DFT results

When Ge1 O64 Si31 (No. 5) is calculated with r2SCAN meta-GGA, the unit cell volume is 2749 Å³ and the number of formula units Z is 2.
We ran r²SCAN+rVV10 on Ag2 Co1 S3 Zn1 (No. 6) and found that its unit cell volume (70 atoms) is 1219 Å³.
When La6Zn2N (P21/c) is calculated with r2SCAN meta-GGA, the unit cell volume is 532.1 Å³ and the number of atoms in the cell is 18.
We ran GFN1-xTB (tight binding) on CuC6 (P6/mmm) and found that its unit cell volume is 65.63 Å³ and its number of formula units Z is 1.
We ran PBE+D4 on BiSb (P63mc) and found that its unit cell volume is 161.7 Å³ and its number of atoms in the cell is 4.
When Ag2 Mg1 Se4 Sn1 (No. 12) is calculated with PET-OMAD-S (machine-learned potential), the unit cell volume (16 atoms) is 338.5 Å³.
We ran PET-OMat-S (machine-learned potential) on Al2 B1 Os2 Y1 (No. 123) and found that its unit cell volume is 96.90 Å³ and its number of atoms in the cell is 6.
We ran r²SCAN+rVV10 on Ga1 O4 Sb1 (No. 109) and found that its unit cell volume is 256.3 Å³, its number of atoms in the cell is 24 and its volume per atom is 10.68 Å³.